First-principles data

- MgBeAlF7 (P21/c): HSE06 hybrid DFT volume of the unit cell 630.8 Å³, number of formula units Z 4, volume per atom 15.77 Å³
- MgAg2 (Immm, #71): EAM (force field) (remark: doubtful: it relaxed to a cell whose proportions differ from the given one's by over 8%) volume of the unit cell (6 atoms) 111.7 Å³
- Ag4TeSe5 (I4/m): r2SCAN meta-GGA volume of the unit cell 437.2 Å³, number of atoms in the cell 20, volume per atom 21.86 Å³
- hexagonal La2O3: r2SCANh volume of the unit cell 81.60 Å³, number of formula units Z 1
- MnFeNi6 (P4/mmm, #123): DFT (PBEsol) volume of the unit cell (8 atoms) 85.75 Å³, volume per atom 10.72 Å³
- Pb2FeTaO6 (P4/mmm, #123): MS2 (remark: not the ground state; doubtful) volume of the unit cell (Z = 1) 122.6 Å³
- Li2HfO3 (C2/c, #15): r2SCAN meta-GGA volume of the unit cell (24 atoms) 238.6 Å³
- C14 YOs2 (P63/mmc): r2SCAN meta-GGA volume of the unit cell 214.4 Å³, number of formula units Z 4
- Ti4Ta4CrMo (P-1, #2): SOGGA11 volume of the unit cell (10 atoms) 173.5 Å³
- ThGeTe (I4/mmm, #139): DFT (PBE) volume of the unit cell (12 atoms) 328.8 Å³
- Li2FeSiO4 (P2_1/m, #11): r2SCAN+U volume of the unit cell 152.2 Å³, number of atoms in the cell 16
- PbCaHf2O6 (I-42m, #121): r2SCAN meta-GGA volume of the unit cell (20 atoms) 265.8 Å³, volume per atom 13.29 Å³
- Sr2PtCuP2 (Amm2, #38): DFT (PBEsol) volume of the unit cell (Z = 2) 249.9 Å³
- B6N5As (Cm, #8): DFT (PBEsol) volume of the unit cell 168.6 Å³, number of formula units Z 2, volume per atom 7.023 Å³
- CaSiN2 (I-42d, #122): HSE06 hybrid DFT volume of the unit cell (Z = 4) 191.6 Å³
- normal spinel Mg2TiO4: PET-OMat-S+D3(BJ) (machine-learned potential) volume of the unit cell (Z = 8) 592.5 Å³
- NaKSe (R-3m, #166): HSE06 hybrid DFT volume of the unit cell (hexagonal axes, Z = 6) 629.1 Å³
- PuCo2B2 (I4/mmm, #139): DFT (PBEsol) volume of the unit cell 113.5 Å³, number of formula units Z 2
- RbNaGe2O5 (P2_1/c, #14): HSE06 hybrid DFT volume of the unit cell (Z = 4) 578.2 Å³, volume per atom 16.06 Å³
- XeF2 (I4/mmm, #139): DFT-LDA volume of the unit cell 109.9 Å³, number of atoms in the cell 6, volume per atom 18.31 Å³
- Mn2PtIn3 (P4/mmm, #123): SOGGA volume of the unit cell (Z = 1) 99.26 Å³
- Sr2Ca3Bi2Cu4O12 (I4/mmm): r2SCAN+rVV10 volume of the unit cell 611.3 Å³, number of formula units Z 2
- CdSnAsSb (I212121): PET-MAD-S 1.6 (machine-learned potential) volume of the unit cell 503.8 Å³, number of formula units Z 4
- Hg6S5Te (R3, #146): r2SCAN meta-GGA volume of the unit cell (hexagonal axes, 36 atoms) 992.9 Å³, volume per atom 27.58 Å³